Computed values

Crystal	Symmetry	Theory	Result
TaCo$_{2}$As$_{2}$	#164	PBEsol+DMFT	electronic specific heat coefficient C$_{el}$/T 9.415 mJ/(mol K²)
ScCr6P4	P-6m2	r2SCAN	energy above hull (E$_{hull}$) 21 meV/atom; cohesive energy E$_{c}$ 4.12 eV atom⁻¹; density of states at the Fermi level 0.32 per eV per atom; unenhanced Sommerfeld coefficient γ 8.2 mJ/(mol K²); ρ 5.24 g/cm³
BaMg$_{4}$Ge$_{3}$	#123	PBEsol	α$_{V}$/3 (300 K) 15.61 ppm/K; average Grüneisen parameter at room temperature 1.394; C$_{p}$ at room temperature 192.16 J/(mol K); third-law entropy at 298.15 K 269.12 J/(mol K)
NiAuPb2	P-3m1	PBEsol+DMFT	electronic specific heat coefficient C$_{el}$/T 6.216 mJ/(mol K²)